Simulation summary

Task: estimate the r²SCAN result for NaLi₃Sr₂Se₄ in Cm, no. 8.
Answer: lowest optical phonon frequency at Γ (imaginary shown as negative) 74.08 cm⁻¹, mean clamped-ion dielectric constant 4.254 and direction-averaged n(0) 2.062

Task: estimate the GGA-PBEsol result for Ag₂ZnSiS₃Se in Cm, no. 8.
Answer: lowest optical phonon frequency at Γ (imaginary shown as negative) 45.74 cm⁻¹